First-principles data

Calculations on HfZr2TiO in P4/mmm, No. 123 with r2SCAN meta-GGA yield a DOS spin polarization at EF of 6 %. With r2SCAN meta-GGA, we obtain for BaScMgSn2 in I-4m2, No. 119 a DOS spin polarization at EF of -10 %.